Calculated properties

With r²SCAN+U, we obtain for TiRuO4 in I41/a a unit cell volume (48 atoms) of 506.4 Å³.